Within r²SCAN, YSnGe2 (P4/mmm) is found to have a hyperbolic window width of 0.00 eV and a mean interband ε″ (800–2500 nm) of 56.
Within r²SCAN, DyCuGe (P63mc) is found to have a hyperbolic window width of 0.07 eV and a mean interband ε″ (800–2500 nm) of 18.
Ca$_3$Ag$_2$Ga$_4$ (C2/m) was studied in r²SCAN, where its hyperbolic window width equals 0.00 eV and its mean interband ε″ (800–2500 nm) equals 27.
Y$_4$NiPd (C2/c) was studied in r²SCAN, where its hyperbolic window width equals 0.00 eV and its mean interband ε″ (800–2500 nm) equals 37.
Within r²SCAN, SrIrAl$_4$ (Cmcm) is found to have a hyperbolic window width of 0.00 eV and a mean interband ε″ (800–2500 nm) of 45.
Mg$_2$SbN (P6$_3$/mmc) was studied in r²SCAN, where its hyperbolic window width equals 1.45 eV and its mean interband ε″ (800–2500 nm) equals 0.75.
Within r²SCAN, PdPtZn$_3$Sn$_2$ (P6$_3$/mmc) is found to have a hyperbolic window width of 0.00 eV and a mean interband ε″ (800–2500 nm) of 30.
Ti3Nb3Si2 (R32) was studied in r²SCAN, where its hyperbolic window width equals 0.00 eV and its mean interband ε″ (800–2500 nm) equals 47.